Within PBEsol, orthorhombic HfIrCuAl [No. 44] is found to have a cell volume of 120.9 Å³ and a number of formula units Z of 2. monoclinic ordered Ge1.5Si3.5C [No. 8] was studied in GFN1-xTB (tight binding), where its cell volume equals 440.2 Å³ and its number of atoms in the cell equals 24.